Calculated properties

With r2SCAN+rVV10, we obtain for Y4RuSe2 [Cmcm] a maximum ρλ over the transport axes of 66.7 ×10⁻¹⁶ Ω m².
Calculations on CuInGa4Te8 [P-42m] with r2SCAN+rVV10 yield a one-dimensional rms displacement of Cu atoms at 0 K of 0.053 angstrom, a one-dimensional rms displacement of In atoms at 0 K of 0.043 angstrom, a one-dimensional rms displacement of Ga atoms at 0 K of 0.046 angstrom and a one-dimensional rms displacement of Te atoms at 0 K of 0.041 angstrom.
With r2SCAN+rVV10, we obtain for GeTe [Pnma] a calculated density of 5.87 g/cm^3, an energy relative to competing phases of 57 meV atom⁻¹ and an E_coh of 3.29 eV per atom. As measured, GeTe (R3m) has a density of 6.14 g/cm³ and a cohesive energy of 589 kJ/mol (heats of formation).
With DFT-PBEsol, we obtain for Co2FeAl [P4/mmm] an electron-phonon coupling strength in the minority spin channel of 0.10 and an electron–phonon transport coupling constant λ_tr for minority-spin carriers of 0.12.
Calculations on Ba6RhP2I3 [C2/m] with hybrid DFT (HSE06) yield a computed min. direct gap of 1.97 eV, a computed E_g^SOC of 1.92 eV and a computed min. direct gap (incl. SOC) of 1.96 eV.
With DFT (r2SCAN), we obtain for CuMg(SeO3)2 [C2/m] a mean on-site force constant Φ_ii of Cu of 229 N/m, a mean on-site force constant Φ_ii of Mg of 139 N/m, a mean on-site force constant Φ_ii of Se of 563 N/m and a mean on-site force constant Φ_ii of O of 245 N/m.
Calculations on the a-HfO2/largely disordered CrHf interface with r2SCAN with HSE06 band edges (remark: a learned potential made the glass; doubtful) yield a φ_Bp of 4.349 eV.
With DFT (r2SCAN), we obtain for Au4InSb2 [P-1] a Sb 5s orbital occupancy per atom of 1.8, an E_F-referenced center of mass of the occupied Sb 5s partial DOS of -9.35 eV, a Sb 5p orbital occupancy per atom of 3.4 and an E_F-referenced center of mass of the occupied Sb 5p partial DOS of -3.57 eV.